At the PBEsol level, a (010) slab of ordered Cd0.6Zn0.4S0.6Te0.4 (Cm) (film 8.3 angstroms in thickness) shows a surface EA of 3.92 eV.

At the r2SCAN+rVV10 level, the (010) surface of BaGa4Se7 (Pc) (ending in half a plane of Se over BaGaSe, from the bulk band edges) shows a surface EA of 3.45 eV.

According to BLYP, a (010) slab of Bi3AsTe3 (P2_1/m) (film 4.3 angstroms in thickness) has a surface EA of 4.05 eV.

According to HSE06, a (010) slab of Sr2Sb2O2S3 (C2/m) (Sr2Sb2O2S3-terminated, with Sr2Sb2O2S3 beneath, from the bulk band edges) has a surface EA of 2.54 eV.

At the HSE06 level, a (100) slab of ordered BaHf0.125Ti0.875O3 (I4mm) (HfTi7O16-terminated, with Ba8O8 beneath, from the bulk band edges) shows a surface EA of 3.95 eV.

At the r2SCAN level, a (31-2) slab of alpha-AgSbS2 (C2/c) (terminated by 3 S, with S beneath, from the bulk band edges) shows a surface EA of 4.01 eV.

According to HSE03, a two-dimensional (2D) nanosheet of ordered Hf0.5Zr0.5SSe (C2/m) (5 layers thick) has a surface EA of 5.13 eV.

At the HSEsol level, a two-dimensional (2D) nanosheet of MoSSe (Pmma) (2 layers thick) shows a surface EA of 4.02 eV.

At the r2SCAN level, a (11-1) slab of LaCuTeS (P2_1/c) (Te-terminated, with Cu beneath, from the bulk band edges) shows a surface EA of 4.05 eV.

According to r2SCAN+rVV10, the (130) surface of Cs2PdBi2 (Cmcm) (ending in Cs over half a plane of Bi and Cs, from the bulk band edges) has a surface EA of 1.94 eV.

According to HSE06, a (001) slab of BaBiO(BO3) (Pnma) (Ba-terminated, with 2 O beneath, from the bulk band edges) has a surface EA of 0.55 eV.

At the r2SCAN level, a (20-1) slab of bismuth tungsten oxide Bi2WO6 (C2/m) (terminated by 2 O, with O beneath, from the bulk band edges) shows a surface EA of 4.37 eV.

At the HSE06 level, a (11-20) slab of AlGeP (P3m1) (AlGeP-terminated, with AlGeP beneath, from the bulk band edges) shows a surface EA of 3.86 eV.

At the r2SCAN level, a (100) slab of zinc-blende Ge0.5Si0.5 (F-43m) (Ge-terminated, with Si beneath, from the bulk band edges) shows a surface EA of 4.10 eV.

According to HSE06, the (20-1) surface of BeSnAsP (Cc) (ending in As over Be, from the bulk band edges) has a surface EA of 3.82 eV.

According to HSE06, a (001) slab of ordered CdSe0.5S0.5 (I-42d) (terminated by a half-occupied layer of Cd, with SeS beneath, from the bulk band edges) has a surface EA of 4.25 eV.